Calculated properties

## Ag₂InSn (space group P4/mmm)
r²SCAN results
resistivity times mean free path along worst axis: 11.0 ×10⁻¹⁶ Ω m²

## LaIrGeSi₂ (space group I4mm)
r²SCAN results
resistivity times mean free path along worst axis: 24.7 ×10⁻¹⁶ Ω m²

## La₄InBiO (space group Cmcm)
r²SCAN+rVV10 results
resistivity times mean free path along worst axis: 45.1 ×10⁻¹⁶ Ω m²
spin polarisation of current: 27 %

## CaRhAu (space group Imma)
r²SCAN results
resistivity times mean free path along worst axis: 15.1 ×10⁻¹⁶ Ω m²

## NbPd₂Cu₂ (space group C2/m)
r²SCAN results
resistivity times mean free path along worst axis: 42.6 ×10⁻¹⁶ Ω m²

## Er₂Ni₂Al (space group Immm)
r²SCAN results
resistivity times mean free path along worst axis: 27.1 ×10⁻¹⁶ Ω m²

## Zr2CuGe2 (space group C2/m)
r²SCAN results
resistivity times mean free path along worst axis: 24.1 ×10⁻¹⁶ Ω m²

## Sm₂CoGa₈ (space group P4/mmm)
r²SCAN results
resistivity times mean free path along worst axis: 32.3 ×10⁻¹⁶ Ω m²

## CaAg₄P₂ (space group R3̄m)
r²SCAN results
resistivity times mean free path along worst axis: 139 ×10⁻¹⁶ Ω m²

## ScCuAu₄ (space group P4/mmm)
r²SCAN results
resistivity times mean free path along worst axis: 13.0 ×10⁻¹⁶ Ω m²

## DyMn₂ (space group Cmcm)
r²SCAN results
resistivity times mean free path along worst axis: 33.2 ×10⁻¹⁶ Ω m²
spin polarisation of current: 33 %

## Ti3CO2 (space group Fddd)
r²SCAN results
resistivity times mean free path along worst axis: 25.4 ×10⁻¹⁶ Ω m²